Simulation summary

Calculations on K vacancy in K2Sn(NH2)6 in R-3 with r2SCAN with HSE06 band edges (remark: further charges may be stable) yield a unpaired electrons (charge 0) of 1 and a unpaired electrons (charge -1) of 0.00.